DFT results

r2SCAN+rVV10 gives HgGaAlSiAs₄ (Pc, #7) a shear elastic modulus of 40 GPa and an elastic modulus of 102 GPa.

r2SCAN and r2SCAN+rVV10 gives SbN2F5 (Immm) an ε(0) of 4.

mBEEF gives Ba₃NdZn₄ (P4/mmm, #123) a total magnetic moment per atom of 0.5 Bohr magnetons per atom.

r2SCAN+U gives Rb2FeCl2F2 (C2/m) a first-neighbor distance r(Fe–F) of 1.91 angstrom, a first-neighbor distance r(Fe–Cl) of 2.66 angstrom and a first-neighbor distance r(Rb–F) of 2.70 angstrom.

r2SCAN gives BaGaSn (P3m1, #156) an electron occupation of the 5s subshell per tin atom of 1.4, an EF-referenced center of mass of the occupied Sn 5s partial DOS of -7.59 eV, an electron occupation of the 5p subshell per tin atom of 3.2 and an EF-referenced center of mass of the occupied Sn 5p partial DOS of -2.45 eV.

r2SCAN+rVV10 predicts that 72.9HfO₂·10.5Al₂O₃·16.6TiO₂ glass (remark: a learned potential made the glass) has a density of 7.755 g/cc, a Young's modulus E of 145.624 GPa, an average coordination number of the cations of 5.975, an avg. bond length of 2.040 angstrom and a formation energy of -3.582 eV atom⁻¹.

HSE06 predicts that a hydrogen substitutional on oxygen (H_O) (site 2 of 4) in Ba₄Ti₃O₁₀ (Fmm2, #42) (1 in every 20 substituted) (remark: doubtful) has a calculated largest Eg near the Fermi energy of 2.657 eV, a total magnetization of the cell of 0.500 Bohr magnetons and a largest on-site spin moment of 0.106 Bohr magnetons.

r2SCAN+rVV10 predicts that NbNi₃P₃ (Amm2, #38) has a density of 6.74 g/cc, an E_hull (compound itself excluded from the hull) of 39 meV per atom, an atomisation energy per atom of 5.26 eV atom⁻¹ and a density of states at the Fermi level of 0.45 per eV per atom.

r2SCAN gives Sc2Al2Ge2C (I4/mmm) an electron occupation of the 3d subshell per scandium atom of 1.8, an EF-referenced center of mass of the occupied Sc 3d partial DOS of -2.60 eV, an electron occupation of the 3p subshell per aluminum atom of 1.8, an electron occupation of the 4s subshell per germanium atom of 1.4, an EF-referenced center of mass of the occupied Ge 4s partial DOS of -8.61 eV and an electron occupation of the 4p subshell per germanium atom of 3.3.

r2SCAN gives Ca₄YIn₅ (P4/mmm, #123) (remark: metallic, and in good metals electrons carry most of the heat) a ratio of bulk to shear moduli (K/G) of 1.74, a longitudinal wave speed cL of 3.87 km/s, a speed of sound (transverse waves) of 2.21 km/s, an average sound velocity of 2.45 km/s, a Debye temperature of 241 K and a minimum phonon thermal conductivity of 0.50 W/m-K.

r2SCAN gives Y₂CoRuAl (Imm2, #44) an atomic volume of 20 A^3/atom.

r2SCAN gives Y₂V₄Al₃C₃ (C2/c, #15) a formation enthalpy of -0.6 eV atom⁻¹.